compound & space group & theory & result \\
\hline
BaAuSb (barium gold antimonide) & I4$_1$md & r²SCAN+rVV10 & Fermi-level DOS projected onto Ba 5d orbitals (per eV per Ba atom) 0.022; Fermi-level DOS projected onto Au 5d orbitals (per eV per Au atom) 0.015; Fermi-level DOS projected onto Sb 5s orbitals (per eV per Sb atom) 0.001; Fermi-level DOS projected onto Sb 5p orbitals (per eV per Sb atom) 0.059 \\
Ta$_3$VP$_6$O$_{24}$ & P1 & HSE & calculated direct gap E$_g$^dir 3.41 eV; calculated band-gap energy (incl. SOC) 3.40 eV \\